First-principles data

orthorhombic ordered Mg0.75Zn0.25Te (space group No. 31) | r2SCAN | high-frequency dielectric constant ε_∞ (r2SCAN) 5.52
rhombohedral NaSiB3 (space group No. 166) | r2SCAN | high-frequency dielectric constant ε_∞ (r2SCAN) 7.19
monoclinic CuGaTeS (space group No. 9) | r2SCAN | high-frequency dielectric constant ε_∞ (r2SCAN) 9.73
InGa3N4 (space group P-43m) | r2SCAN | high-frequency dielectric constant ε_∞ (r2SCAN) 6.15
NaGaTe2 (space group Cmc21) | r2SCAN | high-frequency dielectric constant ε_∞ (r2SCAN) 6.45
triclinic Li2ZnNb4O12 (space group No. 1) | r2SCAN | high-frequency dielectric constant ε_∞ (r2SCAN) 5.05